According to r²SCAN, Cu2FeSe4Sn in I-42m has a dω/dP of the highest-frequency phonon of 6.5 cm-1/GPa, a Gruneisen parameter of the highest phonon mode of 1.73, a minimum mode Grüneisen parameter for frequencies at or above 50 cm-1 of -1.5 and a B of 64 GPa.
According to r²SCAN, Al3O14Si2Sr3Ta in P321 has a dω/dP of the highest-frequency phonon of 4.3 cm-1/GPa, a Gruneisen parameter of the highest phonon mode of 0.47, a minimum mode Grüneisen parameter for frequencies at or above 50 cm-1 of -0.67 and a B of 108 GPa.
At the r2SCAN+rVV10 level, Cl4Os in Cmmm shows a dω/dP of the highest-frequency phonon of 7.1 cm-1/GPa, a Gruneisen parameter of the highest phonon mode of 0.34, a minimum mode Grüneisen parameter for frequencies at or above 50 cm-1 of 0.1 and a B of 18 GPa.
According to r²SCAN, SmOCl in P4/nmm has a dω/dP of the highest-frequency phonon of 5.0 cm-1/GPa, a Gruneisen parameter of the highest phonon mode of 0.83, a minimum mode Grüneisen parameter for frequencies at or above 50 cm-1 of 0.58 and a B of 83 GPa.
At the r²SCAN level, AgCuGa2O4 in P-6m2 shows a dω/dP of the highest-frequency phonon of 5.6 cm-1/GPa, a Gruneisen parameter of the highest phonon mode of 1.22, a minimum mode Grüneisen parameter for frequencies at or above 50 cm-1 of -1.0 and a B of 161 GPa.
According to r²SCAN, Ba2O4Ti in P21/c has a dω/dP of the highest-frequency phonon of 4.6 cm-1/GPa, a Gruneisen parameter of the highest phonon mode of 0.41, a minimum mode Grüneisen parameter for frequencies at or above 50 cm-1 of 0.13 and a B of 69 GPa.
According to r2SCAN+rVV10, CuAu-I AlAs2In has a dω/dP of the highest-frequency phonon of 5.1 cm-1/GPa, a Gruneisen parameter of the highest phonon mode of 0.99, a minimum mode Grüneisen parameter for frequencies at or above 50 cm-1 of -1.6 and a B of 69 GPa.
According to r²SCAN, HfO4Sn in Cmmm has a dω/dP of the highest-frequency phonon of 5.7 cm-1/GPa, a Gruneisen parameter of the highest phonon mode of 1.55, a minimum mode Grüneisen parameter for frequencies at or above 50 cm-1 of -6.6 and a B of 214 GPa.
At the r2SCAN+U level, Cu3Fe4GdO12 in Im-3 shows a dω/dP of the highest-frequency phonon of 4.3 cm-1/GPa, a Gruneisen parameter of the highest phonon mode of 1.48, a minimum mode Grüneisen parameter for frequencies at or above 50 cm-1 of 0.2 and a B of 211 GPa.
At the r²SCAN level, Dy3GaO6 in Cmc21 shows a dω/dP of the highest-frequency phonon of 3.5 cm-1/GPa, a Gruneisen parameter of the highest phonon mode of 0.81, a minimum mode Grüneisen parameter for frequencies at or above 50 cm-1 of 0.5 and a B of 156 GPa.
According to r²SCAN, Nb5Ga4 in P63/mcm has a dω/dP of the highest-frequency phonon of 2.7 cm-1/GPa, a Gruneisen parameter of the highest phonon mode of 1.51, a minimum mode Grüneisen parameter for frequencies at or above 50 cm-1 of 0.5 and a B of 171 GPa.
At the r2SCAN+U level, CaO2V in R-3m shows a dω/dP of the highest-frequency phonon of 3.7 cm-1/GPa, a Gruneisen parameter of the highest phonon mode of 1.13, a minimum mode Grüneisen parameter for frequencies at or above 50 cm-1 of 1.02 and a B of 148 GPa.
According to r2SCAN+rVV10, HgCdTe2 in R3m has a dω/dP of the highest-frequency phonon of 6.4 cm-1/GPa, a Gruneisen parameter of the highest phonon mode of 1.90, a minimum mode Grüneisen parameter for frequencies at or above 50 cm-1 of 1.0 and a B of 43 GPa.
According to r²SCAN, Pd7Ga3 in C2/m has a dω/dP of the highest-frequency phonon of 3.0 cm-1/GPa, a Gruneisen parameter of the highest phonon mode of 2.27, a minimum mode Grüneisen parameter for frequencies at or above 50 cm-1 of 1.0 and a B of 166 GPa.
At the r²SCAN level, anosovite-type N5Ta3 shows a dω/dP of the highest-frequency phonon of 4.9 cm-1/GPa, a Gruneisen parameter of the highest phonon mode of 1.42, a minimum mode Grüneisen parameter for frequencies at or above 50 cm-1 of -4.47 and a B of 259 GPa.
At the r2SCAN+U level, CdCs5F15Ni4 in P63/mmc shows a dω/dP of the highest-frequency phonon of 15.3 cm-1/GPa, a Gruneisen parameter of the highest phonon mode of 1.52, a minimum mode Grüneisen parameter for frequencies at or above 50 cm-1 of 0.1 and a B of 48 GPa.
At the r²SCAN level, BGd3O9W in P63 shows a dω/dP of the highest-frequency phonon of 3.5 cm-1/GPa, a Gruneisen parameter of the highest phonon mode of 0.35, a minimum mode Grüneisen parameter for frequencies at or above 50 cm-1 of -0.16 and a B of 134 GPa.
At the r²SCAN level, clinopyroxene CaGe2O6Zn in C2/c shows a dω/dP of the highest-frequency phonon of 3.5 cm-1/GPa, a Gruneisen parameter of the highest phonon mode of 0.43, a minimum mode Grüneisen parameter for frequencies at or above 50 cm-1 of 0.2 and a B of 104 GPa.
According to r2SCAN+rVV10, BaIn2Te4 in Cccm has a dω/dP of the highest-frequency phonon of 4.2 cm-1/GPa, a Gruneisen parameter of the highest phonon mode of 0.50, a minimum mode Grüneisen parameter for frequencies at or above 50 cm-1 of 0.1 and a B of 23 GPa.
At the r2SCAN+rVV10 level, Cu2HgSnTe4 in I-42m shows a dω/dP of the highest-frequency phonon of 5.4 cm-1/GPa, a Gruneisen parameter of the highest phonon mode of 1.46, a minimum mode Grüneisen parameter for frequencies at or above 50 cm-1 of -0.7 and a B of 52 GPa.
According to r2SCAN+rVV10, AsMg2P3Sn2 in C2 has a dω/dP of the highest-frequency phonon of 8.8 cm-1/GPa, a Gruneisen parameter of the highest phonon mode of 1.51, a minimum mode Grüneisen parameter for frequencies at or above 50 cm-1 of -1.7 and a B of 62 GPa.
According to r2SCAN+U+rVV10, H2O3V in C2/c has a dω/dP of the highest-frequency phonon of -48.4 cm-1/GPa, a Gruneisen parameter of the highest phonon mode of -1.21, a minimum mode Grüneisen parameter for frequencies at or above 50 cm-1 of -1.71 and a B of 77 GPa.
According to r²SCAN, CuAu-ordered AsGa2P has a dω/dP of the highest-frequency phonon of 5.2 cm-1/GPa, a Gruneisen parameter of the highest phonon mode of 1.19, a minimum mode Grüneisen parameter for frequencies at or above 50 cm-1 of -0.8 and a B of 80 GPa.
At the r2SCAN+U+rVV10 level, CoF12O4S2Sb2 in P-1 shows a dω/dP of the highest-frequency phonon of -1.2 cm-1/GPa, a Gruneisen parameter of the highest phonon mode of -0.02, a minimum mode Grüneisen parameter for frequencies at or above 50 cm-1 of -0.07 and a B of 16 GPa.
At the r²SCAN level, In4GeS4 in Pa-3 shows a dω/dP of the highest-frequency phonon of 7.1 cm-1/GPa, a Gruneisen parameter of the highest phonon mode of 0.71, a minimum mode Grüneisen parameter for frequencies at or above 50 cm-1 of -0.4 and a B of 33 GPa.
At the r²SCAN level, TaW3 in P2/m shows a dω/dP of the highest-frequency phonon of 1.6 cm-1/GPa, a Gruneisen parameter of the highest phonon mode of 2.23, a minimum mode Grüneisen parameter for frequencies at or above 50 cm-1 of 1.0 and a B of 290 GPa.
At the r2SCAN+U level, HfO4V in C2/m shows a dω/dP of the highest-frequency phonon of 4.9 cm-1/GPa, a Gruneisen parameter of the highest phonon mode of 0.80 and a B of 147 GPa.
At the r²SCAN level, O12Sc6Ta in R-3 shows a dω/dP of the highest-frequency phonon of 7.2 cm-1/GPa, a Gruneisen parameter of the highest phonon mode of 1.47 and a B of 158 GPa.
According to r²SCAN, CoN in F-43m has a dω/dP of the highest-frequency phonon of 6.3 cm-1/GPa, a Gruneisen parameter of the highest phonon mode of 2.03, a minimum mode Grüneisen parameter for frequencies at or above 50 cm-1 of 2.03 and a B of 197 GPa.